Ge4S3Se in I4/mmm by r2SCAN+SOC → unit cell volume 324.7 Å³, number of formula units Z 2